Simulation summary

Calculations on Hf$_{3}$S$_{5}$Se$_{5}$Ti$_{2}$ (space group Cm) ((010) biaxial strain, ε = -2%) with r²SCAN+D3(BJ) yield a longest Se bond length in the first coordination shell of 2.681 Å and a strain perpendicular to the (010) plane of 0.558 %.

Calculations on Cd$_{3}$Mg$_{2}$S$_{4}$Se (space group Imm2) ((001) biaxial strain, ε = -0.75%) with r2SCAN yield a longest Se bond length in the first coordination shell of 2.631 Å and a strain perpendicular to the (001) plane of 1.086 %.